Calculated properties

Within r²SCAN+rVV10, AuIn2Se (Cmc21) is found to have an E_F-referenced center of mass of the occupied Se 4p partial DOS of -3.59 eV.
Within r2SCAN, Ni2S3Sn (P-3m1, trigonal) is found to have an E_F-referenced center of mass of the occupied S 3p partial DOS of -4.10 eV.
Cu2LiNpP2 (P-3m1, trigonal) was studied in r2SCAN, where its E_F-referenced center of mass of the occupied P 3p partial DOS equals -4.14 eV.
La3ScTe4 (Cmmm) was studied in r²SCAN+rVV10, where its E_F-referenced center of mass of the occupied Te 5s partial DOS equals -12.37 eV, its per-atom electron population of the occupied Te(5p) states equals 4.4 and its E_F-referenced center of mass of the occupied Te 5p partial DOS equals -4.11 eV.
Within r²SCAN+rVV10, Ba2SrSn2As4 (C2/m) is found to have an E_F-referenced center of mass of the occupied As 4s partial DOS of -10.81 eV, a per-atom electron population of the occupied As(4p) states of 4.2 and an E_F-referenced center of mass of the occupied As 4p partial DOS of -2.81 eV.
Within r²SCAN+rVV10, BaYPdTe3 (Cmcm) is found to have an E_F-referenced center of mass of the occupied Te 5s partial DOS of -10.84 eV, a per-atom electron population of the occupied Te(5p) states of 4.7 and an E_F-referenced center of mass of the occupied Te 5p partial DOS of -2.47 eV.
Within r²SCAN+rVV10, Mn2Sb2Yb (P-3m1, trigonal) is found to have an E_F-referenced center of mass of the occupied Sb 5s partial DOS of -10.16 eV, a per-atom electron population of the occupied Sb(5p) states of 4.2 and an E_F-referenced center of mass of the occupied Sb 5p partial DOS of -3.23 eV.
BaBiNa3Sb2Yb2 (Amm2, orthorhombic) was studied in r²SCAN+rVV10, where its E_F-referenced center of mass of the occupied Bi 6s partial DOS equals -10.90 eV, its per-atom electron population of the occupied Bi(6p) states equals 4.5, its E_F-referenced center of mass of the occupied Bi 6p partial DOS equals -2.29 eV, its per-atom electron population of the occupied Sb(5s) states equals 1.5, its E_F-referenced center of mass of the occupied Sb 5s partial DOS equals -9.23 eV and its per-atom electron population of the occupied Sb(5p) states equals 4.3.